DFT results

Task: estimate the r2SCANh result for triclinic Ga31O45(BO3) in P1.
Answer: unit cell volume (Z = 1) 742.4 Å³

Q: What does r²SCAN give for orthorhombic Mg5Hg2S6Se in Imm2?
A: The conventional cell volume (Z = 2) is 674.3 Å³ and the volume per atom is 24.08 Å³.

Task: estimate the PET-OMat-S (machine-learned potential) result for tetragonal LaMn2Sn2 in I4/mmm.
Answer: volume of the conventional unit cell 235.1 Å³, number of atoms in the cell 10 and volume per atom 23.51 Å³

Task: estimate the r²SCAN result for Li3BN2 in C2/m.
Answer: conventional cell volume (12 atoms) 110.3 Å³

Q: What does r²SCAN give for monoclinic BiOTe2 in C2?
A: The cell volume is 426.7 Å³, the number of formula units Z is 4 and the volume per atom is 26.67 Å³.

Q: What does r²SCAN give for Cu2CrO4 in C2/c?
A: The cell volume V (Z = 4) is 285.6 Å³.

Q: What does r²SCAN give for Ni2AlO4 in Fd-3m?
A: The volume of the unit cell is 529.8 Å³ and the number of atoms in the cell is 56.

Q: What does PBEsol give for hexagonal iron(II) oxide in P6_3/mmc (remark: doubtful)?
A: The unit cell volume (Z = 2) is 44.40 Å³.

Q: What does SevenNet-l3i5 (machine-learned potential) give for monoclinic Ag3Cu2Cl5 in C2/m?
A: The cell volume is 484.3 Å³ and the number of formula units Z is 2.

Q: What does r2SCAN+rVV10 give for tetragonal Ag2AlGeSe4 in I-4?
A: The cell volume is 407.2 Å³, the number of formula units Z is 2 and the volume per atom is 25.45 Å³.

Task: estimate the vdW-DF-C09 result for rhombohedral Hg5S2Se2Te in R3m.
Answer: volume of the unit cell (hexagonal axes) 869.3 Å³ and number of atoms in the cell 30

Q: What does SevenNet-0 (machine-learned potential) give for Pd3Nb2Se8 in Pbam?
A: The unit cell volume (Z = 2) is 639.7 Å³.

Task: estimate the MACE-MPA-0 (machine-learned potential) result for Sn2SeTe in P-6m2.
Answer: conventional cell volume 122.1 Å³ and number of atoms in the cell 4

Q: What does PBEsol give for hexagonal Sc3YN2 in P6_3/mmc?
A: The volume of the unit cell is 196.4 Å³ and the number of formula units Z is 2.

Task: estimate the r²SCAN result for tetragonal Cd2Ga4SiP4S4 in P-4.
Answer: conventional cell volume (Z = 1) 323.0 Å³

Task: estimate the r²SCAN result for CuBiS2 in Fdd2.
Answer: unit cell volume (Z = 8) 714.6 Å³ and volume per atom 22.33 Å³